compound  space group  method  remark  result
La$_{4}$Ni$_{2}$InB$_{6}$  R-3m  r2SCAN  -  cell volume (hexagonal axes) 619.3 Å³; number of formula units Z 3
Ti3NbNi12  P4/mmm  r2SCAN  -  cell volume (16 atoms) 185.4 Å³
SrCuSi  P-6m2  PBEsol  -  cell volume 65.76 Å³; number of formula units Z 1
Na2UZr2Se6  C2/m  r2SCAN+rVV10  -  cell volume (Z = 2) 558.1 Å³
Ca$_{2}$WSeO$_{8}$  P2/c  r2SCAN  -  cell volume 307.2 Å³; number of atoms in the cell 24; volume per atom 12.80 Å³
In$_{5}$GaP$_{3}$As$_{3}$  Cm  SCAN  -  cell volume (Z = 2) 621.9 Å³
Sr2Ca2CuCo3O12  Pm  r2SCAN+U  -  cell volume 436.0 Å³; number of atoms in the cell 40
IrSbTe  Pca21  PBEsol  -  cell volume (12 atoms) 262.5 Å³
S  P3121  r2SCAN  doubtful: it relaxed to a cell whose proportions differ from the given one's by over 8%  cell volume 81.26 Å³; number of atoms in the cell 3; volume per atom 27.09 Å³
Au2ZnGeS4  I-42m  PBEsol  -  cell volume 334.5 Å³; number of formula units Z 2
MnFe$_{3}$Ni$_{4}$  I4/mmm  PBE  -  cell volume (16 atoms) 183.7 Å³; volume per atom 11.48 Å³
V$_{5}$SeS$_{3}$  Cm  PBEsol  -  cell volume (18 atoms) 251.7 Å³
RaAg$_{2}$SiSe$_{4}$  I222  PBEsol  -  cell volume (16 atoms) 419.7 Å³; volume per atom 26.23 Å³
C$_{14}$H$_{18}$Cl$_{2}$CrN$_{2}$  P-1  r2SCAN+rVV10  -  cell volume 360.4 Å³; number of formula units Z 1
CaLi  Pm-3m  SevenNet-0 (machine-learned potential)  -  cell volume (Z = 1) 62.62 Å³
CuHf2As3  P-4m2  HSE06  -  cell volume 108.5 Å³; number of atoms in the cell 6
KPd2P2  I4/mmm  PET-MAD-S 1.6 (machine-learned potential)  -  cell volume (10 atoms) 212.5 Å³
Ag$_{2}$PbGeS$_{4}$  Ama2  HSE06  -  cell volume (32 atoms) 749.1 Å³
Sn$_{2}$Ge$_{4}$SiC  Fmm2  PBEsol  -  cell volume 696.2 Å³; number of formula units Z 4
RbAg$_{2}$F$_{7}$  C2/c  r2SCAN  -  cell volume (Z = 4) 660.8 Å³; volume per atom 16.52 Å³
SrCu$_{3}$Te$_{3}$  R3m  r2SCAN  -  cell volume (hexagonal axes) 532.4 Å³; number of formula units Z 3
Na$_{2}$Li$_{4}$UO$_{6}$  P-3m1  PBEsol  -  cell volume (Z = 1) 170.7 Å³
ScS$_{2}$  C2/m  MACE-MPA-0+D3(BJ) (machine-learned potential)  -  cell volume (Z = 4) 229.4 Å³; volume per atom 19.12 Å³
Mg3Bi2S2Cl8  C2/m  PBE+D3(BJ)  -  cell volume (Z = 2) 726.0 Å³
MgCdZn$_{2}$O$_{4}$  R3m  MACE-MPA-0+D3(BJ) (machine-learned potential)  -  cell volume (hexagonal axes) 314.3 Å³; number of formula units Z 3
Al$_{2}$B$_{3}$N$_{4}$Sb  Imm2  r2SCAN  -  cell volume (20 atoms) 214.6 Å³; volume per atom 10.73 Å³
Rh$_{3}$AgGa$_{2}$  P4/mmm  BEEF-vdW  -  cell volume 89.52 Å³; number of atoms in the cell 6
Cs$_{2}$ZrCl$_{6}$  Fm-3m  r2SCAN  -  cell volume (36 atoms) 1161 Å³; volume per atom 32.25 Å³
Al$_{2}$NP  P3m1  r2SCAN  -  cell volume (Z = 1) 59.77 Å³; volume per atom 14.94 Å³
orthorhombic SiSe$_{2}$  -  r2SCAN  -  cell volume 367.0 Å³; number of formula units Z 4
Ti$_{2}$MoWFe$_{8}$  P3m1  PET-OMat-S (machine-learned potential)  -  cell volume 147.6 Å³; number of formula units Z 1; volume per atom 12.30 Å³
La$_{4}$Ni$_{2}$Zn$_{2}$BC  I4/mmm  r2SCAN+SOC  -  cell volume 435.3 Å³; number of formula units Z 2